Simulation summary

Within HSE06 hybrid DFT, Na on Zr's site in amorphous ZrO2 (mean over sites) (remark: this method failed its lab check; a learned potential made the glass) is found to have a charge-state transition level (-/2-) referenced to the VBM of 2.36 eV, a charge-state transition level (-/2-) under the CBM of 2.85 eV, a charge-state transition level (2-/3-) referenced to the VBM of 1.55 eV, a charge-state transition level (2-/3-) under the CBM of 3.66 eV, a charge-state transition level (-/3-) referenced to the VBM of 1.95 eV and a charge-state transition level (-/3-) under the CBM of 3.25 eV.
Li incorporated on the Zn sublattice (LiZn) in Zn2WO4 (zinc tungsten oxide) (space group C2/c) was studied in HSE06 hybrid DFT, where its charge-state transition level (+/-) referenced to the VBM equals 1.01 eV and its charge-state transition level (+/-) under the CBM equals 0.86 eV.
Within HSE06 hybrid DFT, Si on S's site in CsSmSiS4 (space group P212121) (site 4a at 0.12 0.07 0.22) (remark: 4f levels left out) is found to have a charge-state transition level (-/2-) referenced to the VBM of 3.03 eV and a charge-state transition level (-/2-) under the CBM of 0.79 eV.
Within HSE06 hybrid DFT, C on Al's site in Al2CS (space group P-4m2) is found to have a charge-state transition level (+/0) referenced to the VBM of 1.15 eV and a charge-state transition level (+/0) under the CBM of 0.04 eV.
An O interstitial (O(i)) in In2Ge2O7 (space group Fd-3m) was studied in r2SCAN with HSE06 band edges (remark: further charges may be stable), where its charge-state transition level (2+/0) referenced to the VBM equals 0.99 eV and its charge-state transition level (2+/0) under the CBM equals 2.09 eV.
Within HSE06 hybrid DFT, O vacancy in LaSb3O9 (space group Cmcm) (site 16h at 0.2 0.11 0.1) (remark: further charges may be stable) is found to have a charge-state transition level (2+/0) referenced to the VBM of 2.36 eV and a charge-state transition level (2+/0) under the CBM of 1.16 eV.
Within r2SCAN+rVV10 with HSE06 band edges, the H interstitial (H(i)) in CuHgSeBr (space group Pmma) is found to have a charge-state transition level (+/0) referenced to the VBM of 0.45 eV, a charge-state transition level (+/0) under the CBM of 1.37 eV, a charge-state transition level (0/-) referenced to the VBM of 1.26 eV and a charge-state transition level (0/-) under the CBM of 0.56 eV.
A vacancy on the N sublattice (VN) in Ca3BN3 (space group P4/mmm) (Wyckoff 1c, x = 0.5, y = 0.5, z = 0) was studied in DD-RSH-CAM (remark: further charges may be stable), where its charge-state transition level (2+/+) referenced to the VBM equals 1.15 eV, its charge-state transition level (2+/+) under the CBM equals 0.61 eV and its charge-state transition level (+/0) under the CBM equals 0.02 eV.
Within DD-RSH-CAM, interstitial Te in KNaTe (space group Pnma) is found to have a charge-state transition level (2+/+) referenced to the VBM of 0.57 eV, a charge-state transition level (2+/+) under the CBM of 3.23 eV, a charge-state transition level (+/0) referenced to the VBM of 0.72 eV, a charge-state transition level (+/0) under the CBM of 3.08 eV, a charge-state transition level (0/2-) referenced to the VBM of 3.17 eV and a charge-state transition level (0/2-) under the CBM of 0.63 eV.
Within HSE06 hybrid DFT, the H interstitial (H(i)) in SrCuSeF (space group P4/nmm) is found to have a charge-state transition level (+/0) referenced to the VBM of 1.05 eV, a charge-state transition level (+/0) under the CBM of 1.44 eV, a charge-state transition level (0/-) referenced to the VBM of 1.19 eV and a charge-state transition level (0/-) under the CBM of 1.29 eV.
An O interstitial (O(i)) in YAM (Y4Al2O9) was studied in r2SCAN with HSE06 band edges, where its charge-state transition level (2+/+) referenced to the VBM equals 0.02 eV, its charge-state transition level (2+/+) under the CBM equals 6.11 eV, its charge-state transition level (+/0) referenced to the VBM equals 1.11 eV, its charge-state transition level (+/0) under the CBM equals 5.02 eV, its charge-state transition level (0/2-) referenced to the VBM equals 2.55 eV and its charge-state transition level (0/2-) under the CBM equals 3.58 eV.
Within r2SCAN with HSE06 band edges, Zr incorporated on the Sc sublattice (ZrSc) in thortveitite-type Sc2Si2O7 (remark: further charges may be stable) is found to have a charge-state transition level (+/0) referenced to the VBM of 5.32 eV and a charge-state transition level (+/0) under the CBM of 1.07 eV.
Within HSE06 hybrid DFT, Al incorporated on the Si sublattice (AlSi) in AgGeSiP3 (space group Cm) is found to have a charge-state transition level (0/-) referenced to the VBM of 0.04 eV and a charge-state transition level (0/-) under the CBM of 0.27 eV.
W on Hf's site in 1T-HfS2 (space group P-3m1) was studied in DD-RSH-CAM, where its charge-state transition level (2+/+) referenced to the VBM equals 0.40 eV, its charge-state transition level (2+/+) under the CBM equals 1.71 eV, its charge-state transition level (+/0) referenced to the VBM equals 0.73 eV, its charge-state transition level (+/0) under the CBM equals 1.37 eV, its charge-state transition level (0/-) referenced to the VBM equals 1.10 eV and its charge-state transition level (0/-) under the CBM equals 1.00 eV.
The H interstitial (H(i)) in Sr3AlP3 (strontium aluminum phosphide) (space group Cmce) was studied in r2SCAN+rVV10 with HSE06 band edges, where its charge-state transition level (+/-) referenced to the VBM equals 1.37 eV and its charge-state transition level (+/-) under the CBM equals 0.42 eV.
Within HSE06 hybrid DFT, Ni incorporated on the Hf sublattice (NiHf) in tetragonal SrHfO3 (space group I4/mcm) (remark: The perfect crystal gains by a distortion that a defect or a carrier set off in another calculation, so it is probably unstable at 0 K, and these numbers are for the undistorted form) is found to have a charge-state transition level (2-/3-) referenced to the VBM of 5.71 eV and a charge-state transition level (2-/3-) under the CBM of 0.01 eV.
Within r2SCAN with HSE06 band edges, Pm incorporated on the Zn sublattice (PmZn) in ZnSeO3 (space group Pnma) (remark: 4f levels left out) is found to have a charge-state transition level (+/-) referenced to the VBM of 3.21 eV and a charge-state transition level (+/-) under the CBM of 1.97 eV.
Within r2SCAN+rVV10 with HSE06 band edges, a vacancy on the O sublattice (VO) in C14H13N5O5 (space group P-1) (lattice site 2i, frac. coords [0.38, 0.73, 0.93]) (remark: Its formation energy is below zero at every Fermi level, so either the crystal takes up this defect in bulk, or a competing phase that would limit it isn't listed) is found to have a charge-state transition level (+/0) referenced to the VBM of 0.21 eV and a charge-state transition level (+/0) under the CBM of 2.36 eV.
Within HSE06 hybrid DFT, a vacancy on the S sublattice (VS) in GaS (gallium sulfide) (space group R-3m) is found to have a charge-state transition level (0/-) referenced to the VBM of 1.62 eV, a charge-state transition level (0/-) under the CBM of 0.79 eV, a charge-state transition level (-/2-) referenced to the VBM of 1.80 eV and a charge-state transition level (-/2-) under the CBM of 0.62 eV.
Within HSE06 hybrid DFT, the H interstitial (H(i)) in Ag3TaS4 (silver tantalum sulfide) (space group P-43m) is found to have a charge-state transition level (+/-) referenced to the VBM of 1.54 eV and a charge-state transition level (+/-) under the CBM of 1.24 eV.
Se on O's site in amorphous HfAl2O5 (mean over sites) was studied in HSE06 hybrid DFT (remark: this method failed its lab check; a learned potential made the glass; the carrier often lies away from the defect), where its charge-state transition level (0/-) referenced to the VBM equals 5.04 eV and its charge-state transition level (0/-) under the CBM equals 0.69 eV.
A S-on-W antisite defect (SW) in ordered W0.5Mo0.5S2 (space group Cmm2) was studied in r2SCAN+rVV10 with HSE06 band edges, where its charge-state transition level (0/-) referenced to the VBM equals 0.75 eV, its charge-state transition level (0/-) under the CBM equals 0.78 eV, its charge-state transition level (-/2-) referenced to the VBM equals 1.33 eV and its charge-state transition level (-/2-) under the CBM equals 0.21 eV.
N incorporated on the O sublattice next to a vacancy on the O sublattice (NO–VO) in m-HfO2 was studied in r2SCAN meta-GGA, where its charge-state transition level (4+/3+) referenced to the VBM equals 0.51 eV, its charge-state transition level (3+/+) referenced to the VBM equals 0.48 eV, its charge-state transition level (+/0) referenced to the VBM equals 3.26 eV, its charge-state transition level (0/-) referenced to the VBM equals 3.68 eV and its charge-state transition level (-/2-) referenced to the VBM equals 4.74 eV.
Within DD-RSH-CAM, W incorporated on the Nb sublattice (WNb) in Sr4Nb2O9 (strontium niobium oxide) (space group P63/m) is found to have a charge-state transition level (+/0) referenced to the VBM of 5.06 eV, a charge-state transition level (+/0) under the CBM of 2.07 eV, a charge-state transition level (0/-) referenced to the VBM of 5.54 eV and a charge-state transition level (0/-) under the CBM of 1.59 eV.